First-principles data

Formula	Symmetry	System	measured	Theory	Calculated E<sub>g</sub> [eV]
SnSrLi<sub>2</sub>Te<sub>3</sub>Se	Cm	-	-	LDA	0.47
LaNiGe	I41md	on the lattice of LaIrGe	-	HSE	0.00
NbCs<sub>3</sub>Cl<sub>7</sub>	P4/mbm	-	-	HSE	1.56
silver chromate	I-42m	-	Ag2CrO4 (Pnma): band gap 1.8 eV	HSE	2.14